formula	symmetry	method	result
AlGaP₂O₈	C2, No. 5	r2SCAN meta-GGA	unit-cell volume (24 atoms) 342.4 Å³
MnHf(BO3)2	R-3	r2SCAN+U	unit-cell volume (hexagonal axes, 30 atoms) 309.6 Å³
CsC2O2	C2/m	DFT (PBEsol)	unit-cell volume 374.0 Å³; number of formula units Z 4
MnFeNi₁₀	C2/m, No. 12	MEAM (force field)	unit-cell volume (Z = 2) 267.8 Å³
InGa2Te3	C2/m	DFT-LDA	unit-cell volume (Z = 4) 720.5 Å³; volume per atom 30.02 Å³
CoFePt2Ni4	Pmmm	PET-OMat-S (machine-learned potential)	unit-cell volume (8 atoms) 98.22 Å³
As₂Se₃	C2/m, No. 12	DFT-LDA	unit-cell volume 443.8 Å³; number of formula units Z 4
SnGe	F-43m, No. 216	DFT (PBEsol)	unit-cell volume 228.4 Å³; number of atoms in the cell 8; volume per atom 28.55 Å³
chalcopyrite TlCuS₂	I-42d, No. 122	r2SCAN+rVV10	unit-cell volume (16 atoms) 351.0 Å³
Ta₂O₅	Pmmn, No. 59	optB88-vdW	unit-cell volume (14 atoms) 196.7 Å³; volume per atom 14.05 Å³
K₄Pd₃AuPb₄	C222, No. 21	SevenNet-0 (machine-learned potential)	unit-cell volume 653.4 Å³; number of formula units Z 2
Hf5NbC6	C2/m	r2SCAN meta-GGA	unit-cell volume (24 atoms) 292.9 Å³; volume per atom 12.21 Å³